We ran r2SCAN+SOC on C$_5$H$_4$O$_3$ in P2$_1$/c, no. 14 and found that its VB spin splitting is 0.00 meV, its linear spin-splitting coefficient for holes is 0.00 eV Å, its spin-orbit-induced spin splitting in the conduction band is 0.00 meV and its conduction band spin splitting parameter α$_c$ is 0.00 eV Å.
When CsSrYBr6 in P-31c is calculated with r2SCAN+SOC, the VB spin splitting is 0.00 meV, the linear spin-splitting coefficient for holes is 0.00 eV Å, the spin-orbit-induced spin splitting in the conduction band is 0.00 meV and the conduction band spin splitting parameter α$_c$ is 0.00 eV Å.
We ran r2SCAN+SOC on FrLiSe in P4/nmm, no. 129 and found that its VB spin splitting is 0.00 meV, its linear spin-splitting coefficient for holes is 0.00 eV Å, its spin-orbit-induced spin splitting in the conduction band is 0.00 meV and its conduction band spin splitting parameter α$_c$ is 0.00 eV Å.
We ran r2SCAN+SOC on NaLuSiO4 in Pnma and found that its VB spin splitting is 0.00 meV, its linear spin-splitting coefficient for holes is 0.00 eV Å, its spin-orbit-induced spin splitting in the conduction band is 0.00 meV and its conduction band spin splitting parameter α$_c$ is 0.00 eV Å.
We ran r2SCAN+SOC on K2AuAsS4 in P21/m and found that its VB spin splitting is 0.00 meV, its linear spin-splitting coefficient for holes is 0.00 eV Å, its spin-orbit-induced spin splitting in the conduction band is 0.00 meV and its conduction band spin splitting parameter α$_c$ is 0.00 eV Å.
When Na$_2$LiSrBr$_5$ in Cmc2$_1$, no. 36 is calculated with r2SCAN+SOC, the VB spin splitting is 0.00 meV, the linear spin-splitting coefficient for holes is 0.07 eV Å and the spin-orbit-induced spin splitting in the conduction band is 0.00 meV.
When C$_{14}$H$_9$ClN$_4$O$_2$ in P2$_1$, no. 4 is calculated with r2SCAN+SOC, the VB spin splitting is 0.00 meV and the spin-orbit-induced spin splitting in the conduction band is 0.00 meV.
When C$_{16}$H$_9$N$_3$O$_2$S$_2$ in P2$_1$, no. 4 is calculated with r2SCAN+SOC, the VB spin splitting is 0.00 meV and the spin-orbit-induced spin splitting in the conduction band is 0.00 meV.
When C15H22O2 in P21 is calculated with r2SCAN+SOC, the VB spin splitting is 0.00 meV and the spin-orbit-induced spin splitting in the conduction band is 0.00 meV.
We ran r2SCAN+SOC on GaCl$_2$F in Pnna, no. 52 and found that its VB spin splitting is 0.00 meV, its linear spin-splitting coefficient for holes is 0.00 eV Å, its spin-orbit-induced spin splitting in the conduction band is 0.00 meV and its conduction band spin splitting parameter α$_c$ is 0.00 eV Å.
We ran r2SCAN+SOC on Cs$_4$LaAc$_3$S$_8$ in R$\bar{3}$m, no. 166 and found that its VB spin splitting is 0.00 meV, its linear spin-splitting coefficient for holes is 0.00 eV Å, its spin-orbit-induced spin splitting in the conduction band is 0.00 meV and its conduction band spin splitting parameter α$_c$ is 0.00 eV Å.
We ran r2SCAN+SOC on ordered TlHg$_{0.5}$Zn$_{0.5}$Cl$_3$ in C2/m, no. 12 and found that its VB spin splitting is 0.00 meV, its linear spin-splitting coefficient for holes is 0.00 eV Å, its spin-orbit-induced spin splitting in the conduction band is 0.00 meV and its conduction band spin splitting parameter α$_c$ is 0.00 eV Å.